[r2SCAN] Fe2CeSiC in Cmcm: net magnetic moment μ = 0.00 μB/atom
[r²SCAN+rVV10] KNa2PuI6 in R3: net magnetic moment μ = 0.50 μB/atom
[r2SCAN] Y2Te2S in R-3m: net magnetic moment μ = 0.00 μB/atom
[r2SCAN] SnInAg5 in C2/c: net magnetic moment μ = 0.00 μB/atom
[r2SCAN] Co2FeScC in P4/mmm: net magnetic moment μ = 0.00 μB/atom
[HSE06] SrCu2BiF8 in P-1: net magnetic moment μ = 0.08 μB/atom
[r2SCAN] MgTiPt2 in Fm-3m: net magnetic moment μ = 0.00 μB/atom
[r2SCAN] Hf2TiCrN4 in Cmmm (remark: doubtful): net magnetic moment μ = 0.18 μB/atom